First-principles data

ilmenite-type ZnSiO3
functional: TPSSh
cell volume V (hexagonal axes, 30 atoms): 270.8 Å³
volume per atom: 9.025 Å³

Sn5S3Se2 in Immm
functional: MACE-MPA-0 (machine-learned potential)
cell volume V: 523.9 Å³
number of formula units Z: 2

barium cadmium zinc oxide (Ba8CdZn15O24) in Fmm2, No. 42
functional: r²SCANh
cell volume V (192 atoms): 2567 Å³

indium gallium nitride (In3GaN4) in R-3m, No. 166
functional: GGA-PBEsol
cell volume V (hexagonal axes, 24 atoms): 282.7 Å³

zinc-blende FeN in F-43m
functional: PET-OMat-S (machine-learned potential)
cell volume V (Z = 4): 75.41 Å³

cesium rubidium iodide (CsRbI2) in P-6m2, No. 187
functional: r²SCAN
cell volume V: 218.5 Å³
number of atoms in the cell: 4

Sb2AlP3 in I-4m2, No. 119
functional: PBE+D3(BJ)
cell volume V: 300.7 Å³
number of formula units Z: 2
volume per atom: 25.06 Å³

hafnium zirconium selenide (Hf5ZrSe3) in R3, No. 146
functional: r²SCAN
cell volume V (hexagonal axes): 570.8 Å³
number of formula units Z: 3

barium actinium manganese sulfide (BaAc2MnS5) in I4/mcm, No. 140
functional: r²SCAN+rVV10
cell volume V (36 atoms): 931.0 Å³

intermetallic CoTi in Pm-3m, No. 221
functional: GGA-PBE
cell volume V: 26.61 Å³
number of atoms in the cell: 2

PbTiGeO5 in C2/c
functional: r²SCAN
cell volume V (Z = 4): 417.6 Å³
volume per atom: 13.05 Å³

In2TeO6 in P321, No. 150
functional: r²SCAN+rVV10
cell volume V (27 atoms): 331.0 Å³

Ba2InAsO6 in Fm-3m, No. 225
functional: HSE
cell volume V: 521.9 Å³
number of atoms in the cell: 40

Rb2PbPuSe4 in P2/m
functional: r²SCAN+rVV10
cell volume V (8 atoms): 256.2 Å³
volume per atom: 32.02 Å³

Sr2MgPb3 in Cm
functional: HSE
cell volume V: 392.0 Å³
number of formula units Z: 2
volume per atom: 32.67 Å³

zinc mercury telluride (ZnHg2Te3) in I2_12_12_1, No. 24
functional: PET-OMat-S (machine-learned potential)
cell volume V: 734.6 Å³
number of atoms in the cell: 24
volume per atom: 30.61 Å³

Ag2InBS4 in I-4
functional: r²SCAN
cell volume V (Z = 2): 323.6 Å³

intermetallic AgAuCd2 in Fm-3m, No. 225
functional: r²SCAN
cell volume V: 299.8 Å³
number of atoms in the cell: 16

HfSi3O8 in C2
functional: optB88-vdW
cell volume V: 374.8 Å³
number of formula units Z: 2

intermetallic Co3In2 in P4/mmm, No. 123
functional: r²SCAN
cell volume V: 143.4 Å³
number of atoms in the cell: 10

intermetallic Nb3Au in Pm-3n, No. 223
functional: r²SCAN
cell volume V: 142.1 Å³
number of atoms in the cell: 8
volume per atom: 17.76 Å³

MgMn2(BO3)2 in R-3
functional: r²SCAN+U
cell volume V (hexagonal axes): 323.4 Å³
number of formula units Z: 3
volume per atom: 9.800 Å³

rock-salt TaC in Fm-3m, No. 225
functional: GGA-PBEsol
cell volume V: 87.53 Å³
number of formula units Z: 4

manganese platinum protactinium oxide (MnPtPaO6) in C2/c, No. 15
functional: r²SCAN
cell volume V (36 atoms): 430.6 Å³
volume per atom: 11.96 Å³

SmScO3 in Pnma
functional: GGA-PBEsol
cell volume V (Z = 4): 248.8 Å³

calcium palladium oxide (Ca2PdO4) in Fd-3m, No. 227
functional: r²SCAN
cell volume V (Z = 8): 800.7 Å³

mercury gallium bromide (HgGaBr4) in P-1, No. 2
functional: rev-vdW-DF2
cell volume V (12 atoms): 375.0 Å³

barium gallium oxide (BaGa2O4) in Fd-3m, No. 227
functional: GGA-PBEsol
cell volume V (56 atoms): 751.4 Å³
volume per atom: 13.42 Å³

SrCuScTe2S in Cmcm, No. 63
functional: r²SCAN
cell volume V (Z = 4): 598.6 Å³

lithium thallium mercury telluride (Li3TlHgTe3) in Pmm2, No. 25
functional: r²SCAN+rVV10
cell volume V: 219.8 Å³
number of atoms in the cell: 8
volume per atom: 27.47 Å³

palladium oxide (PdO2) in P-3m1, No. 164
functional: LDA+U
remark: doubtful: it relaxed to a cell whose proportions differ from the given one's by over 8%
cell volume V: 31.08 Å³
number of formula units Z: 1
volume per atom: 10.36 Å³

bismuth copper sulfide (Bi2Cu4S5) in R-3m, No. 166
functional: r²SCAN
cell volume V (hexagonal axes): 658.7 Å³
number of atoms in the cell: 33